Cu2MoBr6 [R-3], -1.2% biaxial strain in the (0001) plane
functional: HSE06+D3(BJ)
volume: 24.1 Å³ per atom

lanthanum iron aluminum germanide La$_{3}$FeAl$_{3}$Ge$_{2}$ [P-62m]
functional: r²SCAN
net moment: 0.00 μB per atom

WTiS$_{3}$Se [P3m1]
functional: GFN1-xTB (tight binding)
remark: doubtful: it relaxed to a cell whose proportions differ from the given one's by over 8%
volume: 17.3 Å³ per atom

TiCuRbSeS$_{2}$ [P2$_{1}$/m]
functional: r²SCAN
electron density of states mass: 2.6 m_e
effective density of conduction states at 300 K: 1e+20 per cm³
distance to the next conduction band: 0.01 eV
hole mass: 0.84 m_e
hole density of states mass: 1.9 m_e
effective density of valence states at 300 K: 6.3e+19 per cm³